Computed values

BLYP gives 2-manganese tetraphosphide (P1̄) a conventional cell volume (Z = 2) of 156.2 Å³ and a volume per atom of 15.62 Å³.
PBEsol gives V₅Cr intermetallic (P4/mmm) a conventional cell volume (Z = 1) of 75.57 Å³.
r2SCAN+rVV10 gives cesium indium telluride (CsInTe₂) (I4/mcm) a conventional cell volume (Z = 4) of 621.4 Å³ and a volume per atom of 38.84 Å³.
PBEsol gives HfZrGe2O8 (I-4m2) a conventional cell volume of 278.8 Å³ and a number of formula units Z of 2.
LDA predicts that Al5 As3 O3 (Pmm2) has a conventional cell volume (Z = 1) of 207.2 Å³.
vdW-DF-C09 predicts that Ga1 Sb3 Se1 Te5 (Pm) has a conventional cell volume (10 atoms) of 304.0 Å³.
PBEsol gives MgHg4S3Te2 (R3m) a conventional cell volume (hexagonal axes) of 856.3 Å³, a number of formula units Z of 3 and a volume per atom of 28.54 Å³.
PBEsol gives rubidium palladium telluride (Rb₂PdTe₂) (Immm) a conventional cell volume of 342.8 Å³ and a number of atoms in the cell of 10.
PBEsol gives Mn₂Pt₆Ni intermetallic (Fmmm) (remark: not the ground state) a conventional cell volume (36 atoms) of 504.0 Å³ and a volume per atom of 14.00 Å³.
HSE06 predicts that scandium aluminum nitride (Sc₄Al₃N₇) (R3m) has a conventional cell volume (hexagonal axes) of 419.0 Å³ and a number of formula units Z of 3.
r²SCAN predicts that Fe₃N (triiron nitride) (C222₁) has a conventional cell volume (Z = 4) of 167.5 Å³.
r2SCAN+rVV10 predicts that cesium thallium antimonide (Cs₃TlSb₂) (Ibam) has a conventional cell volume of 1123 Å³, a number of atoms in the cell of 24 and a volume per atom of 46.80 Å³.